Computed values

Compound	Symmetry	Method	Bare plasma frequency ωpl [eV]	√⟨v_F²⟩ [×10⁵ m/s]	ρλ [×10⁻¹⁶ Ω m²]	Smallest principal plasma frequency [eV]	Maximum Drude plasma frequency [eV]	ρλ product along the best axis [×10⁻¹⁶ Ω m²]
Au4 Gd3 Y1	Pmm2, no. 25	r²SCAN	2.95	3.45	21.3	2.58	3.13	19.6